First-principles data

Crystal, Method, Remark, Result
"crystalline TaZrN2 electrode on a-HfO2, interfacial oxygen 7 nm⁻²", DFT-r2SCAN, a learned potential made the glass; this method failed its lab check, "effective gate work function φ_m,eff 4.417 eV"
"crystalline Nb3MoN4 electrode on a-HfO2, interfacial oxygen 4.5 nm⁻²", DFT-r2SCAN, a learned potential made the glass; this method failed its lab check, "effective gate work function φ_m,eff 4.945 eV"
Ru3Fe on amorphous HfO2, DFT-r2SCAN, a learned potential made the glass; this method failed a lab check: effective work function on HfO₂, "effective gate work function φ_m,eff 4.384 eV"
Sb3Co on amorphous HfSiO4, DFT-r2SCAN, a learned potential made the glass; this method failed a lab check: effective work function on HfO₂, "effective gate work function φ_m,eff 4.65 eV"
"largely disordered IrPb electrode on a-HfO2, interfacial oxygen 4.5 nm⁻²", DFT-r2SCAN, a learned potential made the glass; this method failed its lab check, "effective gate work function φ_m,eff 4.941 eV"
Mo3Pt electrode on a-HfSiO4, DFT-r2SCAN, a learned potential made the glass; this method failed a lab check: effective work function on HfO₂, "effective gate work function φ_m,eff 4.373 eV"
crystalline Ta3NbC4 on amorphous HfO2 with 7 O/nm² between them, DFT-r2SCAN, a learned potential made the glass; this method failed its lab check, "effective gate work function φ_m,eff 3.988 eV"
"crystalline RhW electrode on a-HfO2, interfacial oxygen 2 nm⁻²", DFT-r2SCAN, a learned potential made the glass; this method failed its lab check, "effective gate work function φ_m,eff 4.539 eV"
"crystalline RuW electrode on a-Al2O3, interfacial oxygen 2 nm⁻²", DFT-r2SCAN, a learned potential made the glass; this method failed its lab check, "effective gate work function φ_m,eff 4.758 eV"
Nb3Ca electrode on a-ZrO2, DFT-r2SCAN, a learned potential made the glass; this method failed a lab check: effective work function on HfO₂, "effective gate work function φ_m,eff 3.525 eV"
Ca3Nb electrode on a-SiO2, DFT-r2SCAN, a learned potential made the glass, "effective gate work function φ_m,eff 3.024 eV; work function of the separated electrode 2.708 eV"
Mo3Pt electrode on a-ZrO2, DFT-r2SCAN, a learned potential made the glass; this method failed a lab check: effective work function on HfO₂, "effective gate work function φ_m,eff 4.17 eV"
Tl3Rh electrode on a-SiO2, DFT-r2SCAN, a learned potential made the glass, "effective gate work function φ_m,eff 3.925 eV; work function of the separated electrode 3.608 eV; unrelaxed work of separation 0.165 J/m2"
LaTl on amorphous HfO2, DFT-r2SCAN, a learned potential made the glass; this method failed a lab check: effective work function on HfO₂, "effective gate work function φ_m,eff 3.25 eV"
largely disordered CrHf electrode on a-HfO2, DFT-r2SCAN, a learned potential made the glass; this method failed its lab check, "effective gate work function φ_m,eff 3.516 eV"
Pt3La electrode on a-HfO2, DFT-r2SCAN, a learned potential made the glass; this method failed a lab check: effective work function on HfO₂, "effective gate work function φ_m,eff 4.081 eV"